Simulation summary

formula  symmetry  method  CIELAB lightness L*  a* (CIELAB colour)  b* (CIELAB color)  C* value in CIELAB color space
ordered Ba0.5Ca0.5Ge  Pnma  r²SCAN  71  -2  -1  2